Calculated properties

compound, symmetry, theory, result, experiment
Mn3Pt, #115, r2SCAN, mean linear thermal expansion (100 K) 8.8 ppm/K; mean linear thermal expansion (200 K) 12.0 ppm/K; mean linear thermal expansion (300 K) 12.8 ppm/K; mean linear thermal expansion (400 K) 13.1 ppm/K; mean linear thermal expansion (500 K) 13.3 ppm/K; mean linear thermal expansion (700 K) 13.3 ppm/K, -
Cu2MgGeSe4, #121, r2SCAN, mean linear thermal expansion (1000 K) 10.0 ppm/K; mean linear thermal expansion (1300 K) 10.0 ppm/K, -
CaRh2Ge2, I4/mmm, r2SCAN, mean linear thermal expansion (1000 K) 11.1 ppm/K; mean linear thermal expansion (1300 K) 11.2 ppm/K, -
Ba2CrNbO6, #194, r²SCAN+U, mean linear thermal expansion (1000 K) 10.9 ppm/K; mean linear thermal expansion (1300 K) 11.0 ppm/K, -
In7AlAs8, F-43m, r²SCAN+rVV10, mean linear thermal expansion (1000 K) 5.6 ppm/K; mean linear thermal expansion (1300 K) 5.6 ppm/K, -
W6Co6C, Fd-3m, r2SCAN, mean linear thermal expansion (1000 K) 8.0 ppm/K; mean linear thermal expansion (1300 K) 8.0 ppm/K, -
Mo2C, P-31m, r2SCAN, mean linear thermal expansion (1000 K) 7.0 ppm/K; mean linear thermal expansion (1300 K) 7.1 ppm/K, -
Y2Al3Si2, C2/m, r2SCAN, mean linear thermal expansion (100 K) 6.6 ppm/K; mean linear thermal expansion (200 K) 10.9 ppm/K; mean linear thermal expansion (300 K) 12.2 ppm/K; mean linear thermal expansion (400 K) 12.7 ppm/K; mean linear thermal expansion (500 K) 13.0 ppm/K; mean linear thermal expansion (700 K) 13.2 ppm/K, -
alpha-MoGe2, -, r2SCAN, mean linear thermal expansion (100 K) 4.4 ppm/K; mean linear thermal expansion (200 K) 7.0 ppm/K; mean linear thermal expansion (300 K) 7.8 ppm/K; mean linear thermal expansion (400 K) 8.1 ppm/K; mean linear thermal expansion (500 K) 8.2 ppm/K; mean linear thermal expansion (700 K) 8.4 ppm/K, -
Mg3P2, Ia-3, r2SCAN, mean linear thermal expansion (100 K) 3.4 ppm/K; mean linear thermal expansion (200 K) 7.8 ppm/K; mean linear thermal expansion (300 K) 9.5 ppm/K; mean linear thermal expansion (400 K) 10.1 ppm/K; mean linear thermal expansion (500 K) 10.5 ppm/K; mean linear thermal expansion (700 K) 10.8 ppm/K, -
Y9In3N2, #164, r2SCAN, mean linear thermal expansion (100 K) 8.2 ppm/K; mean linear thermal expansion (200 K) 10.8 ppm/K; mean linear thermal expansion (300 K) 11.6 ppm/K; mean linear thermal expansion (400 K) 11.9 ppm/K; mean linear thermal expansion (500 K) 12.1 ppm/K; mean linear thermal expansion (700 K) 12.3 ppm/K, -
cation-ordered wurtzite Zn3WN4, -, r2SCAN, mean linear thermal expansion (1000 K) 7.2 ppm/K; mean linear thermal expansion (1300 K) 7.3 ppm/K, -
cubic Sc2O3, #206, r2SCAN, mean linear thermal expansion (100 K) 1.7 ppm/K; mean linear thermal expansion (200 K) 5.2 ppm/K; mean linear thermal expansion (300 K) 7.0 ppm/K; mean linear thermal expansion (400 K) 7.9 ppm/K; mean linear thermal expansion (500 K) 8.4 ppm/K; mean linear thermal expansion (700 K) 8.8 ppm/K, linear thermal expansion coefficient 7.6 10⁻⁶/K (293 to 1173 K)
Ba4Mn3O10, #64, r²SCAN+U, mean linear thermal expansion (1000 K) 12.9 ppm/K, -